Computed values

DFT-r2SCAN gives the (001) face of SnSr2 [Pnma, No. 62] a surface ionisation energy of 2.6 eV.